DFT results

Crystal  Symmetry  Method  Static birefringence Δn (HSE06, IPA)  Static refractive index (HSE06, independent-particle approximation)
Mn(BF4)F  C2/c, No. 15  HSE06 with independent particles, at long wavelengths  0.022  1.37